DFT results

- SrSi$_2$O$_5$ [C2/c]: r²SCAN unit-cell volume (Z = 12) 1344 Å³, volume per atom 14.00 Å³
- LuY2O4Br [R-3m]: HSE06 unit-cell volume (hexagonal axes) 390.2 Å³, number of atoms in the cell 24
- Fe$_3$Co$_2$Pd [P$\bar{3}$m1]: EAM (force field) conventional cell volume (Z = 1) 71.70 Å³
- wurtzite AlSb: PET-MAD-S 1.6 (machine-learned potential) cell volume V 118.2 Å³, number of formula units Z 2
- Hf$_2$ZrTi$_3$Nb$_3$Pd$_3$ [Cmm2]: PET-OMat-S (machine-learned potential) cell volume V 430.3 Å³, number of atoms in the cell 24
- Li$_3$MoS$_3$F$_3$ [R3]: optB88-vdW unit cell volume (hexagonal axes, Z = 3) 463.7 Å³
- cristobalite-type BAsO$_4$: LDA volume of the unit cell 128.7 Å³, number of formula units Z 2, volume per atom 10.73 Å³
- K3PmSm2O6 [C2/m]: r²SCAN cell volume V 412.1 Å³, number of atoms in the cell 24, volume per atom 17.17 Å³
- La$_3$LuO$_6$ [P3m1]: CHGNet 0.3.0 (machine-learned potential) conventional cell volume (Z = 1) 156.9 Å³
- ordered PbSe$_{0.5}$Te$_{0.5}$ [Fd$\bar{3}$m]: HSE06 conventional cell volume (64 atoms) 2038 Å³
- MgTl2S4 [R-3m]: BEEF-vdW unit cell volume (hexagonal axes, Z = 3) 561.5 Å³
- Zr$_5$Cu$_3$ [P4/mmm]: PBEsol cell volume 145.9 Å³, number of formula units Z 1
- NiCu$_3$Al$_3$ [Cm]: PBE conventional cell volume (14 atoms) 179.4 Å³
- SnSi$_3$O$_8$ [P2]: PBEsol conventional cell volume 104.6 Å³, number of formula units Z 1
- Li$_5$Zn$_2$Al$_2$ [P$\bar{3}$m1]: r²SCAN volume of the unit cell (9 atoms) 136.1 Å³
- K$_2$FeSbSe$_4$ [P$\bar{1}$]: r²SCAN+rVV10 cell volume (16 atoms) 473.1 Å³
- FeIr$_4$ [C2/m]: PBEsol unit cell volume 135.1 Å³, number of atoms in the cell 10
- NaCaCdSb [F-43m]: HSEsol unit cell volume 425.6 Å³, number of atoms in the cell 16, volume per atom 26.60 Å³
- HfZr2S2Te4 [Cm]: rev-vdW-DF2 conventional cell volume 500.8 Å³, number of formula units Z 2
- NbAu$_6$Ni [P4/mmm]: r²SCAN unit cell volume (8 atoms) 134.3 Å³, volume per atom 16.79 Å³
- AuCuSn2 [P-3m1]: PET-OMat-S (machine-learned potential) cell volume V (4 atoms) 86.48 Å³
- Ti$_3$C$_2$O [C2/m]: r²SCAN cell volume (Z = 4) 240.4 Å³
- K$_2$HfH$_4$F$_2$ [Amm2]: SevenNet-l3i5 (machine-learned potential) unit-cell volume (Z = 2) 248.1 Å³, volume per atom 13.78 Å³
- SnGe2SiSe7S [P1]: HSE06 unit cell volume (12 atoms) 346.3 Å³